Computed values

| formula | space group | functional | stiffness matrix element C11 [GPa] | stiffness matrix element C12 [GPa] | stiffness matrix element C13 [GPa] | stiffness matrix element C33 [GPa] | stiffness matrix element C44 [GPa] | stiffness matrix element C14 [GPa] |
|---|---|---|---|---|---|---|---|---|
| Mn4SnTe8 | R-3m | r2SCAN+rVV10 | 61.0 | 18.2 | 20.3 | 33.9 | 18.3 | -7.3 |